Simulation summary

## YRh4B4 (P42/nmc)
r2SCAN results
bulk resistivity times mean free path along the axis where the product is largest: 17.2 ×10⁻¹⁶ Ω m²

## Ca-Ag-Zn compound Ca6AgZn2 (Immm)
r2SCAN results
bulk resistivity times mean free path along the axis where the product is largest: 32.9 ×10⁻¹⁶ Ω m²
spin polarization of the current: 6 %

## Y-Cu-Ga-Al compound YCu2GaAl (P4/nmm)
r2SCAN results
bulk resistivity times mean free path along the axis where the product is largest: 12.2 ×10⁻¹⁶ Ω m²

## Sr2Rh3Ga (R-3m)
r2SCAN results
bulk resistivity times mean free path along the axis where the product is largest: 18.5 ×10⁻¹⁶ Ω m²

## Ba-Mg-Au-Zn compound BaMgAuZn2 (Imm2)
r2SCAN results
bulk resistivity times mean free path along the axis where the product is largest: 16.4 ×10⁻¹⁶ Ω m²

## Sc3Hf3TiN8 (R-3m)
r2SCAN results
bulk resistivity times mean free path along the axis where the product is largest: 25.7 ×10⁻¹⁶ Ω m²

## yttrium tin selenide (Y3SnSe2) (Immm)
r2SCAN+rVV10 results
bulk resistivity times mean free path along the axis where the product is largest: 26.5 ×10⁻¹⁶ Ω m²

## YCrB4 (Pbam)
r2SCAN results
bulk resistivity times mean free path along the axis where the product is largest: 291 ×10⁻¹⁶ Ω m²

## calcium zirconium tantalum nitride (Ca4Zr3TaN8) (R-3m)
r2SCAN results
bulk resistivity times mean free path along the axis where the product is largest: 28.8 ×10⁻¹⁶ Ω m²

## HfZr2NiIr2Al3 (Amm2)
r2SCAN results
bulk resistivity times mean free path along the axis where the product is largest: 59.9 ×10⁻¹⁶ Ω m²

## scandium iridium boride (Sc3IrB7) (Cmcm)
r2SCAN results
bulk resistivity times mean free path along the axis where the product is largest: 35.2 ×10⁻¹⁶ Ω m²

## La-Pd-Ga compound LaPd2Ga5 (Immm)
r2SCAN results
bulk resistivity times mean free path along the axis where the product is largest: 20.5 ×10⁻¹⁶ Ω m²